Simulation summary

r²SCAN predicts that hexagonal RhScGe (P-62m) has a reflectance dip wavelength of 520 nm and a dip reflectance of 43 %.

r²SCAN gives hexagonal PuHSe (P-6m2) an electric field gradient V$_{zz}$ at H of -0.50 ×10²¹ V/m², an asymmetry parameter of the electric field gradient at H of 0.06, an abs(C$_{Q}$) for H of 0.034 MHz, a highest NQR transition frequency for H of 0.026 MHz, an electric field gradient V$_{zz}$ at Se of 4.65 ×10²¹ V/m² and an asymmetry parameter of the electric field gradient at Se of 0.02.

r2SCAN with HSE06 band edges predicts that La on Ca's site in Ca3InP3 (Pnma) (site 4c at 0.07 0.25 0.1) has an ε(+1/0) − E$_{v}$ of 1.66 eV and an E$_{c}$ − ε(+1/0) of 0.02 eV.

HSE gives the Ru interstitial (Ru$_\text{i}$) in 2H-WSe$_{2}$ (P6$_{3}$/mmc) a ZPL (e⁻ capture at q = +1) of 0.85 eV, a Franck-Condon shift d$_{FC}$ for capture of an electron by a center of charge +1 of 0.11 eV, a ⟨ħω⟩ (e⁻ capture, initial q = +1) of 24 meV, a Huang–Rhys factor S (lower bound, electron capture, q = +1) of 4.8, a classical barrier for electron capture by multiphonon emission at a center of charge +1 of 1.21 eV and a luminescence band maximum for radiative capture of an electron by the defect with charge +1 of 0.74 eV.

DFT-LDA predicts that tetragonal Au$_{4}$Zr (I4/m) (+2% (001) biaxial strain) has a DOS within ~0.2 eV of E$_{F}$ of 0.361 states/eV per atom.

r²SCAN predicts that hexagonal Al$_{3}$Zr$_{4}$C$_{6}$ (P6$_{3}$/mmc) has a Zr 4d PDOS per atom integrated over occupied states of 2.7, an Al 3p PDOS per atom integrated over occupied states of 1.5, a C 2p PDOS per atom integrated over occupied states of 3.6 and a centroid of the occupied C 2p PDOS (E$_{F}$ = 0) of -3.43 eV.

r2SCAN+rVV10 predicts that monoclinic PuLiRb$_{2}$Br$_{6}$ (P2$_{1}$/c) has an electron effective mass along the b axis of 22 m₀ and a conduction-band effective mass 21° off the bc-plane normal of 30 m₀.

r2SCAN + spin-orbit coupling gives negative charge carriers (e⁻) in orthorhombic Ga$_{2}$BaB$_{2}$O$_{7}$ (Cmcm) a peak relaxation-time-normalized power factor at 300 K of 2.8 ×10¹⁰ W/(m K² s), a peak relaxation-time-normalized power factor at 600 K of 7.6 ×10¹⁰ W/(m K² s) and a peak relaxation-time-normalized power factor at 900 K of 14 ×10¹⁰ W/(m K² s).